PBEsol gives Cd2GeSiN4 (I-42m) a conventional cell volume of 197.4 Å³, a number of formula units Z of 2 and a volume per atom of 12.34 Å³. r2SCAN+rVV10 predicts that TaAu3 (I4/mmm) has a unit cell volume (Z = 2) of 136.3 Å³ and a volume per atom of 17.04 Å³. GFN1-xTB (tight binding) gives Al4BAs5 (R3m) a unit-cell volume (hexagonal axes) of 599.4 Å³, a number of atoms in the cell of 30 and a volume per atom of 19.98 Å³. PBEsol predicts that YCu4Si2 (I4/mmm) has a unit cell volume (14 atoms) of 192.7 Å³ and a volume per atom of 13.77 Å³. r2SCAN gives NaHg2GaO4 (I-42m) a cell volume (16 atoms) of 246.2 Å³. PBE gives GaCrS3 (Pnma) a cell volume (Z = 4) of 425.6 Å³ and a volume per atom of 21.28 Å³. PET-OMat-S (machine-learned potential) gives Mo2InGaO8 (Imm2) a volume of the unit cell of 281.4 Å³ and a number of formula units Z of 2. r2SCAN predicts that AlAsS4 (I-4) has a unit-cell volume of 291.0 Å³ and a number of atoms in the cell of 12. PBE gives fcc W a unit cell volume of 65.62 Å³ and a number of atoms in the cell of 4. SOGGA gives La2Pd6SnGe (C2/m) (remark: doubtful: it relaxed to a cell whose proportions differ from the given one's by over 8%) a volume of the unit cell of 382.5 Å³, a number of atoms in the cell of 20 and a volume per atom of 19.12 Å³. PBEsol gives V5Mo (Cmmm) a unit cell volume of 159.8 Å³ and a number of atoms in the cell of 12. PBEsol gives MoHf2C3 (P6_3mc) a volume of the unit cell of 171.4 Å³, a number of atoms in the cell of 12 and a volume per atom of 14.29 Å³. SevenNet-0 (machine-learned potential) gives Cu2TlTe2 (I4/mmm) a cell volume of 250.5 Å³ and a number of atoms in the cell of 10. r2SCAN+rVV10 predicts that Sr2Pd (Pnma) has a volume of the unit cell of 384.2 Å³, a number of atoms in the cell of 12 and a volume per atom of 32.02 Å³. PBEsol predicts that Ba2Sr3Pd (C2/m) (remark: doubtful: it relaxed to a cell whose proportions differ from the given one's by over 8%) has a cell volume V of 567.7 Å³, a number of atoms in the cell of 12 and a volume per atom of 47.31 Å³. LDA predicts that CdPbSSe (R3m) has a unit cell volume (hexagonal axes, 12 atoms) of 276.2 Å³. vdW-DF-C09 gives Na3AlAsP (C2/m) a unit cell volume (Z = 4) of 550.0 Å³. r2SCAN gives Cu3Pb (Pmmn) a unit cell volume of 124.3 Å³ and a number of atoms in the cell of 8. LDA gives Ni3Zn (Pm-3m) a unit cell volume of 42.33 Å³ and a number of formula units Z of 1. optB88-vdW predicts that Pd3Ag2Sb (Cmmm) has a unit cell volume (12 atoms) of 208.9 Å³ and a volume per atom of 17.41 Å³. r2SCAN+rVV10 gives Cs2CuNbTe4 (Fddd) a cell volume (Z = 8) of 2479 Å³. r2SCAN gives Ac2Hf3O9 (Imm2) a unit cell volume of 831.0 Å³ and a number of atoms in the cell of 56. SevenNet-l3i5 (machine-learned potential) predicts that PtAgCu4 (Pm) has a volume of the unit cell of 81.16 Å³ and a number of atoms in the cell of 6. PBEsol predicts that trigonal Te (P3_121) has a conventional cell volume of 95.73 Å³, a number of atoms in the cell of 3 and a volume per atom of 31.91 Å³.